Computed values

## CuAuZn2Ge2 (R3m)
PBEsol results
unit cell volume (hexagonal axes): 305.7 Å³
number of formula units Z: 3
volume per atom: 16.99 Å³

## monoclinic Ti<sub>4</sub>S<sub>6</sub>TeSe (Cm, #8)
rev-vdW-DF2 results
cell volume V: 487.2 Å³
number of formula units Z: 2
volume per atom: 20.30 Å³

## hexagonal VTa<sub>2</sub>N<sub>3</sub> (P-62m, #189)
PBEsol results
cell volume V: 63.98 Å³
number of atoms in the cell: 6
volume per atom: 10.66 Å³

## orthorhombic SnHgLa<sub>4</sub>Ag<sub>2</sub> (Pmmm, #47)
PBEsol results
cell volume V: 220.7 Å³
number of atoms in the cell: 8